First-principles data

[r2SCAN] gupeiite (Fe₃Si): adhesion work on the Zn(0001) surface (r2SCAN meta-GGA) = 2.11 J m⁻², specific interfacial energy in contact with zinc (0001) using the r2SCAN functional = 0.42 J m⁻², adhesion-to-cohesion ratio for contact with zinc (0001) at the r²SCAN level = 2.706